r²SCAN gives the Sr3CuRhO6 (1 1 -1) surface [C2/c] (top layer Sr, then Sr and 2 O) a specific surface energy of 1.03 J/m^2.

r²SCAN predicts that the CaY2O4 (1 1 1) surface [Fd-3m] has a specific surface energy of 1.55 J/m^2.

PBEsol gives the (100) surface of CoVO4 [C2/m] (16.6 Å film) a specific surface energy of 1.06 J/m^2.

EAM (force field) predicts that the (10-10) surface of Ta4W2Mo3 [P-3m1] (3.9 Å film) has a specific surface energy of 2.63 J/m^2.